Calculated properties

PBEsol+DMFT gives Au1 Fe1 Zr2 (Pmc2₁, orthorhombic) an electronic heat capacity coefficient γ of 12.848 mJ/(mol K²).
r2SCAN+DMFT at 600 K with a fixed double counting gives WCo3 (P-6m2) a magnetic ions' share of the states at the poorer edge of the gap by DMFT, taken as 0 if there is no gap or a wide band sets it of 0.00 % and an electronic heat capacity coefficient by DMFT of 32 mJ/(mol K²).
r2SCAN predicts that Fe1 Ge2 La6 S14 (P3, trigonal) has an isochoric heat capacity (50 K) of 152 J/(mol K), an isochoric heat capacity (100 K) of 331 J/(mol K), an isochoric heat capacity (200 K) of 481 J/(mol K), an isochoric heat capacity (298 K) of 527 J/(mol K), an isochoric heat capacity (600 K) of 561 J/(mol K) and an isochoric heat capacity (1000 K) of 568 J/(mol K).
r2SCAN gives hexagonal zirconium monoxide (ZrO) an energy above hull of 0.0 meV/atom, a cohesive energy of 7.17 eV/atom, a states at Fermi level of 0.02 per eV per atom, an unenhanced Sommerfeld coefficient of 0.12 mJ/(mol K²) and a density of 6.92 g/cm³.
r2SCAN, harmonic predicts that In2 Se4 Te1 (I4/m, tetragonal) has a ratio of the lowest phonon gap's upper edge to its lower (1 if there is no gap) by r2SCAN of 1, a zero-point energy by r2SCAN of 23.1 meV per atom and a vibrational entropy at 298 K by r2SCAN of 296.1 J/(mol K).
r2SCAN gives Ga2 Mg1 Sr4 (R-3m, rhombohedral) an energy above hull of 79 meV/atom, a cohesive energy of 2.32 eV/atom, a states at Fermi level of 0.68 per eV per atom, an unenhanced Sommerfeld coefficient of 11.27 mJ/(mol K²) and a density of 3.51 g/cm³.
r2SCAN gives Mg5 Pd6 Sn1 (Cmmm, orthorhombic) an energy above hull of 3 meV/atom, a cohesive energy of 3.74 eV/atom, a states at Fermi level of 0.36 per eV per atom, an unenhanced Sommerfeld coefficient of 10.1 mJ/(mol K²), a density of 7.57 g/cm³ and a formation energy with spin-orbit coupling of -0.698 eV/atom.
PBEsol+DMFT predicts that Cr3 Se4 (R-3, rhombohedral) has an electronic heat capacity coefficient γ of 12.012 mJ/(mol K²).
r2SCAN predicts that lithium erbium tetraphosphate (LiErP4O12) (C2/c, monoclinic) has an isochoric heat capacity (50 K) of 41 J/(mol K), an isochoric heat capacity (100 K) of 108 J/(mol K), an isochoric heat capacity (200 K) of 212 J/(mol K), an isochoric heat capacity (298 K) of 279 J/(mol K), an isochoric heat capacity (600 K) of 380 J/(mol K) and an isochoric heat capacity (1000 K) of 419 J/(mol K).
r2SCAN predicts that Ge3 Hf3 Nb2 (P6₃/mcm, hexagonal) has an energy above hull of 0.0 meV/atom, a cohesive energy of 6.18 eV/atom, a states at Fermi level of 0.54 per eV per atom, an unenhanced Sommerfeld coefficient of 10.24 mJ/(mol K²), a density of 10.76 g/cm³ and a formation energy with spin-orbit coupling of -0.731 eV/atom.
r2SCAN+rVV10 predicts that chalcopyrite ZnSiSb₂ has an isochoric heat capacity (50 K) of 33.6 J/(mol K), an isochoric heat capacity (100 K) of 61.2 J/(mol K), an isochoric heat capacity (200 K) of 84.8 J/(mol K), an isochoric heat capacity (298 K) of 92.4 J/(mol K), an isochoric heat capacity (600 K) of 97.6 J/(mol K) and an isochoric heat capacity (1000 K) of 99.2 J/(mol K).
r2SCAN+rVV10 gives Br1 Cl5 Tl5 (C2/m, monoclinic) an energy above hull of 106 meV/atom, a cohesive energy of 2.83 eV/atom, a states at Fermi level of 0.31 per eV per atom, an unenhanced Sommerfeld coefficient of 8.1 mJ/(mol K²), a density of 5.97 g/cm³ and a formation energy with spin-orbit coupling of -0.955 eV/atom.
r2SCAN predicts that Rb2Zn3ScF12 (R-3m) has an energy above hull of 10 meV/atom, a cohesive energy of 4.09 eV/atom, a states at Fermi level of 0.20 per eV per atom, an unenhanced Sommerfeld coefficient of 8.6 mJ/(mol K²) and a density of 3.79 g/cm³.
PBEsol+DMFT gives Nb1 Pd6 Zn1 (P4/mmm, tetragonal) an electronic heat capacity coefficient γ of 4.528 mJ/(mol K²).
PBEsol+DMFT predicts that Co1 In1 Mg1 Pt1 (P4/mmm, tetragonal) (1:1 superlattice) has an electronic heat capacity coefficient γ of 5.208 mJ/(mol K²).
r2SCAN predicts that Sr3Rh4As4 (Pmmm) has an energy above hull of 56 meV/atom, a cohesive energy of 4.40 eV/atom, a states at Fermi level of 0.45 per eV per atom, an unenhanced Sommerfeld coefficient of 11.8 mJ/(mol K²) and a density of 7.09 g/cm³.
r2SCAN gives changchengite (BiIrS) a vibrational entropy (50 K) of 9.6 J/(mol K), a vibrational entropy (100 K) of 31.5 J/(mol K), a vibrational entropy (200 K) of 69.6 J/(mol K), a vibrational entropy (298 K) of 96.0 J/(mol K), a vibrational entropy (600 K) of 146.1 J/(mol K) and a vibrational entropy (1000 K) of 183.9 J/(mol K).
r2SCAN predicts that Ag2 F1 Pd1 (P4/mmm, tetragonal) has an energy above hull of 41 meV/atom, a cohesive energy of 3.27 eV/atom, a states at Fermi level of 0.22 per eV per atom, an unenhanced Sommerfeld coefficient of 2.08 mJ/(mol K²) and a density of 9.71 g/cm³.
r2SCAN predicts that C3 S3 Ta2 Ti4 (C2/c, monoclinic) has an energy above hull of 0.0 meV/atom, a cohesive energy of 6.80 eV/atom, a states at Fermi level of 0.37 per eV per atom, an unenhanced Sommerfeld coefficient of 10.4 mJ/(mol K²), a density of 7.38 g/cm³ and a formation energy with spin-orbit coupling of -1.270 eV/atom.
r2SCAN predicts that Ca1 Ir4 Sr1 (F-43m, cubic) has an energy above hull of 48 meV/atom, a cohesive energy of 5.81 eV/atom, a states at Fermi level of 0.61 per eV per atom, an unenhanced Sommerfeld coefficient of 8.70 mJ/(mol K²), a density of 13.47 g/cm³ and a formation energy with spin-orbit coupling of -0.421 eV/atom.
r2SCAN gives Ag5 Ga2 Sn1 (Immm, orthorhombic) an energy above hull of 82 meV/atom, a cohesive energy of 2.84 eV/atom, a states at Fermi level of 0.31 per eV per atom, an unenhanced Sommerfeld coefficient of 5.92 mJ/(mol K²), a density of 9.04 g/cm³ and a formation energy with spin-orbit coupling of 0.071 eV/atom.
PBEsol+DMFT gives C1 Mn2 Sc2 Si2 (I4/mmm, tetragonal) an electronic heat capacity coefficient γ of 59.255 mJ/(mol K²).
r2SCAN gives Au1 Bi2 Pd2 (Immm, orthorhombic) an energy above hull of 84 meV/atom, a cohesive energy of 3.39 eV/atom, a states at Fermi level of 0.39 per eV per atom, an unenhanced Sommerfeld coefficient of 4.60 mJ/(mol K²), a density of 13.02 g/cm³ and a formation energy with spin-orbit coupling of -0.099 eV/atom.
r2SCAN+rVV10 predicts that Eu1 Ga1 Rb1 Te3 (Cmcm, orthorhombic) has an energy above hull of 47 meV/atom, a cohesive energy of 3.47 eV/atom, a states at Fermi level of 0.45 per eV per atom, an unenhanced Sommerfeld coefficient of 6.42 mJ/(mol K²), a density of 5.22 g/cm³ and a formation energy with spin-orbit coupling of -1.173 eV/atom.